DFT results

r²SCAN predicts that Zr<sub>5</sub>CoRu<sub>4</sub> (No. 123) has a Drude plasma frequency of 4.10 eV, an RMS Fermi velocity of 5.71 ×10⁵ m/s, a bulk resistivity × electron mean free path of 18.6 ×10⁻¹⁶ Ω m², a lowest plasma frequency ω<sub>p</sub> of 3.49 eV, a max. plasma freq. of 4.38 eV and a product of bulk resistivity and mean free path (ρ<sub>0λ</sub>) along the optimal axis of 16.8 ×10⁻¹⁶ Ω m².